Computed values

compound  symmetry  method  result
C3H5NS2  P-1  r2SCAN+rVV10  volume of the conventional unit cell (22 atoms) 237.6 Å³
Ge$_{2}$S$_{4}$Se$_{4}$SiSn  P2  HSE06 hybrid DFT  volume of the conventional unit cell 328.5 Å³; number of atoms in the cell 12
Al$_{3}$CoNiRh  P4mm  GGA-PBEsol  volume of the conventional unit cell (Z = 1) 72.50 Å³; volume per atom 12.08 Å³
NSc$_{2}$Sn  Immm  HSE06 hybrid DFT  volume of the conventional unit cell 159.6 Å³; number of atoms in the cell 8
HgSO4  Pmn21  r2SCAN meta-GGA  volume of the conventional unit cell 154.2 Å³; number of atoms in the cell 12
Nb$_{5}$P$_{6}$Ta  P$\bar{6}$  MACE-MPA-0 (machine-learned potential)  volume of the conventional unit cell (Z = 1) 215.0 Å³
EuSiN2  P2_1/c, #14  GGA-PBE  volume of the conventional unit cell 219.5 Å³; number of formula units Z 4
Cl$_{6}$HfLi$_{2}$  R$\bar{3}$  PET-OMat-S+D3(BJ) (machine-learned potential)  volume of the conventional unit cell (hexagonal axes, Z = 3) 594.7 Å³; volume per atom 22.03 Å³
As$_{4}$La$_{2}$Sr$_{3}$  P2$_{1}$  r2SCAN meta-GGA  volume of the conventional unit cell (18 atoms) 543.6 Å³
MgSe$_{4}$Zn$_{3}$  P3m1  GGA-PBEsol  volume of the conventional unit cell 186.0 Å³; number of formula units Z 1
AlAsGa$_{3}$PSb$_{2}$  Pm  HSE03  volume of the conventional unit cell 202.2 Å³; number of formula units Z 1
Hg$_{3}$S$_{5}$Zn$_{2}$  R3m  GAM  volume of the conventional unit cell (hexagonal axes) 750.7 Å³; number of atoms in the cell 30